First-principles data

| compound | space group | system | theory | remark | result |
|---|---|---|---|---|---|
| Ir3RuY4 | I4/mmm | Ir-193 Moessbauer spectrometry | r2SCAN meta-GGA | - | ⟨δ⟩ relative to Ir metal 1.27 mm/s |
| FrLaF4 | Pnma | at 300 K | r2SCAN meta-GGA | - | median v_g (heat carriers, lowest-κ direction) 1.6 km s⁻¹; median lifetime of heat-carrying phonons along the direction of lowest thermal conductivity 20 ps |
| RbCsTe | P4/nmm | - | SevenNet-0 (machine-learned potential) | - | E_f -1.01 eV/atom |
| AuPdSr6Ba2 | Fm-3m | - | r2SCAN meta-GGA | - | volume-normalised absorption cross-section of a small spherical particle in water over 400–700 nm 47 μm²/μm³; volume-normalised absorption cross-section of a small spherical particle in water over 700–1350 nm 9.3 μm²/μm³ |
| Na2C3O2 | C2/c | - | r2SCAN meta-GGA | - | averaged Na self-IFC 45 N/m; averaged C self-IFC 680 N/m; averaged O self-IFC 401 N/m |
| Mo4VRu | P4/mmm | on the lattice of Nb4VRu | HSE06 hybrid DFT | - | N(E) within ~0.2 eV of E_F 0.667 states/eV per atom |
| LaRuGe3 | I4mm | - | r2SCAN meta-GGA | metallic, and in good metals electrons carry most of the heat | κ_el at 300 K from the Wiedemann–Franz relation 27 W m⁻¹ K⁻¹; bulk-to-shear modulus ratio 2.00; longitudinal speed of sound 4.79 km s⁻¹; shear wave velocity 2.62 km s⁻¹; average sound velocity 2.93 km s⁻¹; characteristic Debye temperature Θ 321 K; κ_min 0.76 W m⁻¹ K⁻¹ |
| VUCsO6 | P21/c | - | r2SCAN meta-GGA | - | average QTAIM charge of Cs 0.92 e; average QTAIM charge of U 3.06 e; average QTAIM charge of V 2.28 e; average QTAIM charge of O -1.04 e |
| SnCa3Te4 | Cmmm | - | HSE06 hybrid DFT | - | calculated smallest valence-to-conduction band separation at the same k-point 2.33 eV; bandgap calculated with spin–orbit coupling (SOC) 2.19 eV; calculated lowest direct bandgap including spin-orbit interaction 2.22 eV |
| amorphous BInO3 on 4H-SiC | - | - | dielectric-dependent PBE0 | a learned potential made the glass | calculated insulator band gap 4.887 eV |
| Ru3RhAl4 | I4/mmm | - | r2SCAN meta-GGA | - | minimum Ru–Al interatomic distance 2.57 Å; minimum Rh–Al interatomic distance 2.58 Å |
| CuGa2O6P | C2 | (201) surface | r2SCAN meta-GGA | - | surface IP 5.67 eV |
| IrAuS2 | P63/mmc | T = 600 K | r2SCAN meta-GGA | - | median mean free path (MFP) of heat-conducting phonons 58 nm; median v_g of heat-carrying phonons 2.5 km s⁻¹; median relaxation time of heat-carrying phonons 27 ps |
| PtIrMoTa | Pmmm | - | r2SCAN meta-GGA | - | minimum Ir–Pt interatomic distance 2.78 Å; minimum Ta–Mo interatomic distance 2.78 Å |
| MnCu2GeSe4 | I-42m | - | r2SCAN meta-GGA | - | bulk-to-shear modulus ratio 2.65; longitudinal speed of sound 4.28 km s⁻¹; shear wave velocity 2.14 km s⁻¹; average sound velocity 2.40 km s⁻¹; characteristic Debye temperature Θ 254 K; κ_min 0.60 W m⁻¹ K⁻¹ |
| Nb2ZnBa3O9 | P-3m1 | W substitutional on Nb | r2SCAN with HSE06 band edges | further charges may be stable | E(0/+1) - E_VBM 3.64 eV; E_CBM - E(0/+1) 0.71 eV |
| In2MgSe2S2 | R-3m | (0001) surface, Se termination above In, from the bulk band edges | HSE06 hybrid DFT | - | conduction band minimum below the vacuum level 4.20 eV |
| SnCdPbMgTe4 | P2/m | - | HSE06 hybrid DFT | - | E_f -0.50 eV/atom |
| Be2Sn2As3P | C2 | - | HSE06+SOC | - | S (undoped, τ ∝ 1/DOS, 600 K) 402 μV/K; S (undoped, τ ∝ 1/DOS, 900 K) 225 μV/K |
| NiFe3N | Pm-3m | - | r2SCAN meta-GGA | - | N(E_F) 0.73 per eV per atom |
| FePS3 bilayer | - | - | r2SCAN+rVV10 | - | perpendicular interlayer spring constant per unit area (k_⊥) 57.3 GPa/nm; tangential stiffness 13.2 GPa/nm; vertical distance between the layers' facing surface atoms 3.268 Å |
| Ba5La3Te8 | R-3m | - | r2SCAN+rVV10 | - | reflectance at a wavelength of 450 nm 23 %; reflectance at a wavelength of 550 nm 14 %; reflectance at a wavelength of 633 nm 10 %; reflectance at a wavelength of 650 nm 9 % |
| Zr3TaSi2 | Fmm2 | (101) surface | r2SCAN meta-GGA | - | surface formation energy 2.29 J/m2 |
| Ni2PtMn | P4/mmm | - | DFT (PBEsol) | without LO-TO splitting | maximum zone-center phonon frequency (no LO-TO splitting) 265 cm-1 |